Computed values

When TaCoOsBe (F-43m) is calculated with r²SCAN, the total magnetization is 0.00 μB per formula unit.

When Pb2MnWO6 (Fm-3m) is calculated with r2SCAN+U, the total magnetization is 0.00 μB per formula unit.

When UAc2TlS6 (R3) is calculated with r2SCAN+rVV10, the total magnetization is 0.00 μB per formula unit.

When VHfO4 (I-4m2) is calculated with GGA-PBEsol (remark: another spin order may be lower), the total magnetization is 0.99 μB per formula unit.

We ran r²SCAN on Y6SbP4 (Cmcm) (remark: the magnetic order is undecided) and found that its total magnetization is 0.64 μB per formula unit.

When CrMn2KO6 (Cmcm) is calculated with r2SCAN+U (remark: the magnetic order is undecided), the total magnetization is 9.0 μB per formula unit.

We ran r²SCAN on AlFe5Si4 (Immm) and found that its total magnetization is 0.00 μB per formula unit.

We ran SCAN on Cr5TlSe8 (C2/m) (remark: in its own antiferromagnetic order) and found that its total magnetization is 0.00 μB per formula unit.

When Bi2Po3 (R-3m) is calculated with r2SCAN+rVV10, the total magnetization is 0.00 μB per formula unit.

When C2H8Cl3CuN (P-1) is calculated with r2SCAN+rVV10, the total magnetization is 0.50 μB per formula unit.

We ran r2SCAN+SOC on Al3CoNi2 (P3m1) (remark: another spin order may be lower) and found that its total magnetization is 1.77 μB per formula unit.

We ran r²SCAN on Zn3AuZr4 (Pmm2) and found that its total magnetization is 0.00 μB per formula unit.